DFT results

Co4Ni7Zn (P4/mmm) by r2SCAN → magnetic moment per formula unit 11.86 μB
F16Li4O7Re4Se (P1) by r2SCAN+rVV10 → magnetic moment per formula unit 0.00 μB
AsMn3Na2O8 (R-3m) by PBE+U → total magnetic moment 0.00 μB per formula unit
GeLaPd (P63/mmc) by PBE → total magnetic moment per formula unit 0.00 μ_B